First-principles data

Sr4HfTiNb2O12 (I4/mmm, no. 139) / WC / volume of the unit cell: 517.2 Å³ / number of formula units Z: 2
CuAg3Au3In5 intermetallic (P3m1, no. 156) / HSEsol / volume of the unit cell: 252.7 Å³ / number of atoms in the cell: 12
LiRhTe2 (P-3m1) / r²SCAN+rVV10 / volume of the unit cell: 85.68 Å³ / number of atoms in the cell: 4
Pb2Sn2Se3S (I4/mmm, no. 139) / DFT (LDA) / volume of the unit cell: 414.6 Å³ / number of formula units Z: 2
CdHgSTe (Cm, no. 8) / HSE12 / volume of the unit cell: 480.7 Å³ / number of formula units Z: 4
C7H5ClO2Ru (P2_1/c, no. 14) / r²SCAN+rVV10 / volume of the unit cell: 785.9 Å³ / number of formula units Z: 4
Ti2CSn MAX phase (P63/mmc) / DFT-r2SCAN / volume of the unit cell (8 atoms): 119.1 Å³
LaGa2 (P6/mmm) / DFT-r2SCAN / volume of the unit cell (Z = 1): 71.57 Å³
sodium lithium niobium oxide (NaLiNb2O6) (R3, no. 146) / DFT-PBE / volume of the unit cell (hexagonal axes): 353.7 Å³ / number of formula units Z: 3
cobalt nickel silicide (CoNiSi2) (Pmm2, no. 25) / SevenNet-0 (machine-learned potential) / volume of the unit cell: 46.79 Å³ / number of formula units Z: 1
Sr2LuPO6 (Fm-3m) / AM05 / volume of the unit cell: 468.4 Å³ / number of atoms in the cell: 40
RuPt2RhAl2 intermetallic (P-4m2, no. 115) / DFT-r2SCAN / volume of the unit cell: 100.9 Å³ / number of atoms in the cell: 6 / volume per atom: 16.82 Å³
SiGe5 (P-4m2, no. 115) / GFN1-xTB (tight binding) / volume of the unit cell: 287.1 Å³ / number of atoms in the cell: 12 / volume per atom: 23.93 Å³
CuVO4 (Imma) / r²SCAN+rVV10 / volume of the unit cell: 254.2 Å³ / number of atoms in the cell: 24
Zr2CuAl5 intermetallic (Pbam, no. 55) / DFT-r2SCAN / volume of the unit cell: 265.0 Å³ / number of atoms in the cell: 16
Sn4Si4C5Ge3 (Pm) / DFT-PBEsol / volume of the unit cell (16 atoms): 269.2 Å³
Co2Ni4Al9 intermetallic (R3, no. 146) / MEAM (force field) / volume of the unit cell (hexagonal axes, 45 atoms): 627.3 Å³
Sb2SeSTe (P2/m) / PBE+D3(BJ) / volume of the unit cell (10 atoms): 271.0 Å³
Mo2Mn3Co intermetallic (R-3m, no. 166) / AM05 / volume of the unit cell (hexagonal axes, 18 atoms): 213.7 Å³
Ca3HfO5 (P63/mmc) / DFT-r2SCAN / volume of the unit cell: 261.4 Å³ / number of formula units Z: 2
HfAsN (Cmcm, no. 63) / DFT-r2SCAN / volume of the unit cell: 219.0 Å³ / number of atoms in the cell: 12
Nb3Mo2Ru intermetallic (Cmmm, no. 65) / DFT-PBEsol / volume of the unit cell: 383.8 Å³ / number of formula units Z: 4
CuAlC4N4 (P-43m, no. 215) / MACE-MPA-0 (machine-learned potential) / volume of the unit cell: 201.9 Å³ / number of atoms in the cell: 10 / volume per atom: 20.19 Å³
beryllium dicarbide (P4_2/mnm, no. 136) / vdW-DF3-opt1 / volume of the unit cell: 56.08 Å³ / number of atoms in the cell: 6
Zr5Li intermetallic (P4/mmm, no. 123) / DFT-r2SCAN / volume of the unit cell: 134.7 Å³ / number of atoms in the cell: 6 / volume per atom: 22.45 Å³
gallium(III) antimonide / DFT-PBEsol / volume of the unit cell (8 atoms): 234.9 Å³
aluminium tribromide (P2_1/c, no. 14) / revPBE (remark: it relaxed far from the starting structure) / volume of the unit cell: 1087 Å³ / number of atoms in the cell: 16
CaPd3Sb2 (C2/m) / DFT-r2SCAN / volume of the unit cell (Z = 4): 484.6 Å³
lithium molybdenum oxide (LiMoO2) (Pmmn, no. 59) / r²SCAN+U / volume of the unit cell (8 atoms): 81.84 Å³
Sc8ReAu2 intermetallic (C2/m, no. 12) / DFT-r2SCAN / volume of the unit cell (22 atoms): 468.2 Å³ / volume per atom: 21.28 Å³
GaTaO4 (C2/m) / DFT-HSE06 / volume of the unit cell (Z = 4): 300.4 Å³ / volume per atom: 12.52 Å³
BaCaTe2 (P4/mmm) / DFT-PBEsol / volume of the unit cell: 148.6 Å³ / number of formula units Z: 1 / volume per atom: 37.14 Å³